Calculated properties

## MgAgP [P4̄3m]
DFT-r2SCAN results
unit cell volume (12 atoms): 217.0 Å³
volume per atom: 18.08 Å³

## HfSiC₂ [P6₃mc]
DFT-PBEsol results
cell volume V (Z = 2): 104.4 Å³